Simulation summary

With HSE, we obtain for the (1 1 1) surface plane of half-Heusler TiCoAs (space group F-43m) (outermost layer Ti, subsurface Co, from the bulk band edges) a surface electron affinity of 2.74 eV.
With r²SCAN, we obtain for the (0 1 3) surface plane of orthorhombic NbMnAs (space group Pnma) a work function of 4.03 eV.
With r²SCAN, we obtain for Mg2B25 (space group P-4n2) an energy above hull of 0.0 meV/atom, a cohesive energy of 5.96 eV/atom and a density of 2.55 g/cm³.
Calculations on triclinic Ba7Cr(BO3)6 (space group P-1) with r²SCAN+U yield a mean phonon frequency (Ba) of 99 cm-1, a mean phonon frequency (Cr) of 319 cm-1, a mean phonon frequency (B) of 870 cm-1 and a mean phonon frequency (O) of 446 cm-1.
Calculations on triclinic Ag2PTeSe4 (space group P1) with r²SCAN+rVV10 yield a colour CIELAB (L*) of 67, a colour CIELAB (a*) of -1, a colour CIELAB (b*) of 1 and a colour CIELAB (C*) of 1.
Calculations on amorphous Hf54Bi28Si18 oxide with r²SCAN+rVV10 (remark: a learned potential made the glass; this method failed its lab check; its conductivities tend to be low) yield a Allen-Feldman thermal conductivity at 300 K of 0.644 W/(m K) and a thermal diffusivity at 300 K of 0.284 mm²/s.
With r²SCAN+rVV10, we obtain for monoclinic La4IrSe2S (space group P2/m) a mean Bader charge (La) of 1.58 e, a mean Bader charge (Ir) of -2.03 e, a mean Bader charge (Se) of -1.40 e and a mean Bader charge (S) of -1.49 e.
Calculations on trigonal Sr3Ga2HfO8 (space group P-3m1) with r²SCAN yield a mean Bader basin volume (Sr) of 17.2 Å³, a mean Bader basin volume (Ga) of 8.7 Å³, a mean Bader basin volume (Hf) of 9.5 Å³ and a mean Bader basin volume (O) of 15.2 Å³.
With r²SCAN, we obtain for tetragonal Zr2TaC3 (space group I4/mmm) a volume of 12.3 Å³/atom.
Calculations on tetragonal BaLa2AlO4N (space group I4/mcm) with r²SCAN+rVV10 yield a magnetic moment of 0.00 μB/atom.
With r²SCAN shifted to the HSE06 gap, we obtain for Ba2Ag2ZnO2Se2 (space group Cmce) a calculated onset above band gap of 0.05 eV, an onset of direct absorption at 10 per μm of 3.36 eV, a direct absorption at 589 nm of 1.3 per μm and an efficiency of an ideal solar cell 0.5 μm thick by direct absorption of 19.8 %.
Calculations on tetragonal La2Ni3CuSi4 (space group P-4m2) with r²SCAN yield an electrons per atom (filled shells, La 5d) of 2.4, a band centre from the Fermi level (filled shells, La 5d) of -2.83 eV, an electrons per atom (filled shells, La 4f) of 0.2, a band centre from the Fermi level (filled shells, La 4f) of -1.96 eV, an electrons per atom (filled shells, Ni 3d) of 8.8 and a band centre from the Fermi level (filled shells, Ni 3d) of -2.14 eV.
With r²SCAN, we obtain for Mg3Zr2In3 (space group Pmmm) a reflectance (450 nm) of 49 %, a reflectance (550 nm) of 53 %, a reflectance (633 nm) of 52 % and a reflectance (650 nm) of 52 %.
With r²SCAN+rVV10, we obtain for brookite-type TiO2(110) with a Ru(0001) overlayer a spacing of 1.90 Å.
With r²SCAN+rVV10, we obtain for Pd3B(001) (Pnma)/NdRhO3(100) (Pnma) (remark: this method failed a lab check: work of separation) a work of separation of 2.47 J/m².
Calculations on α-magnesium orthogermanate (T/K = 300) with r²SCAN yield a median free path (heat carriers) of 34 nm, a median speed (heat carriers) of 4.0 km/s and a median lifetime (heat carriers) of 8.0 ps.